First-principles data

tetragonal Mg$_{3}$Sc$_{2}$Y (space group P4/mmm) / r2SCAN / field gradient Vzz (Y) -1.60 ×10²¹ V/m² / field gradient's asymmetry (Y) 0.09 / field gradient Vzz (Sc) 0.21 ×10²¹ V/m² / field gradient's asymmetry (Sc) 0.92 / quadrupole coupling size (Sc) 1.14 MHz / highest NQR line (Sc) 0.222 MHz
Ti2PtNi2, (100) film, about 10 Å thick (on the ordered crystal's own axes), with Fe for the outermost Ni / r2SCAN (remark: doubtful) / density of states within about 0.2 eV of the Fermi level 0.779 states/eV per atom / spin polarisation near the Fermi level -23.18 % / largest spin moment on one atom 3.109 μB
trigonal V$_{2}$HfSiC$_{4}$ (space group P3m1), on the lattice of HfCr2SiC4 / PBEsol (remark: without LO-TO splitting) / highest zone-center phonon frequency 752 cm⁻¹
rhombohedral In$_{2}$C$_{3}$N$_{6}$ (space group R$\bar{3}$c), S$_{N}$ center / r²SCAN with HSE06 band edges (remark: further charges may be stable) / unpaired electrons (charge +1) 0.00 / unpaired electrons (charge 0) 1
In2B3Se3 (space group P-1) / r2SCAN / formation energy -0.38 eV per atom
tetragonal Pt$_{2}$HfMgSb$_{2}$ (space group I$\bar{4}$2d), (110) face, 8.9 Å film / SCAN+rVV10 (remark: doubtful: it includes the strain energy of another functional's geometry) / surface energy 1.61 J/m²
Lu2CrH6 (space group Fm-3m) / HSE06 / calculated least direct gap 1.66 eV / calculated band gap with spin-orbit coupling 1.53 eV
orthorhombic ordered Ta$_{1.5}$Nb$_{1.5}$W (space group Pmmm) / r2SCAN / formation energy -0.03 eV per atom
orthorhombic Ir$_{4}$RhV (space group Cmmm) / r2SCAN / states at the Fermi level 0.65 per eV per atom
ScBiO3 (space group P-1) / r2SCAN / lattice constant a 3.974 Å / lattice constant b 5.892 Å / lattice constant c 6.564 Å
orthorhombic RuLa$_{3}$C$_{3}$ (space group Cmcm) / r2SCAN / colour CIELAB (L*) 71 / colour CIELAB (a*) -3 / colour CIELAB (b*) -5 / colour CIELAB (C*) 6
tetragonal IrMn$_{4}$Hf$_{5}$ (space group P4/mmm) / r²SCAN with spin–orbit coupling / magnetic anisotropy constant 0.60 MJ/m³ / magnetic anisotropy energy 0.31 meV per magnetic atom
Cs3RbS2 (space group P-4m2) / LDA (remark: without LO-TO splitting) / highest zone-center phonon frequency 193 cm⁻¹
beta-KSiH3 (space group Pnma) / r2SCAN / net magnetic moment 0.00 μB per atom
monoclinic CrO$_{5}$As (space group P2$_{1}$/c) / r²SCAN+U+rVV10 / effective density of valence states at 300 K 3.9e+20 per cm³ / distance to the next valence band of its spin 0.00 eV / distance to the valence top of the other spin 0.55 eV
Rb2YInCl6 (space group P21/c) / HSE06 / calculated least direct gap 4.32 eV / calculated band gap with spin-orbit coupling 4.28 eV